Simulation summary

compound; space group; functional; calculated direct gap Eg^dir [eV]
LiMnIrH6; F-43m; r2SCAN meta-GGA; 3.13
Cu1 Lu1 Se3 Zn1; #36; r2SCAN meta-GGA; 1.39